rhombohedral CsK₂Au₃Bi₂ in R-3m by r2SCAN+rVV10 → total spin moment per formula unit 0.00 μB
triclinic CuMg₈Hg₂MoTe₁₂ in P1 by r2SCAN+rVV10 (remark: the magnetic order is undecided) → total spin moment per formula unit 3.00 μB
triclinic copper manganite in P-1 by r2SCAN+U → total magnetic moment 0.00 μB/formula unit
orthorhombic HfCrGa₄ in Pmmm by GGA-PBE (remark: another spin order may be lower) → magnetic moment 3.37 μB per formula unit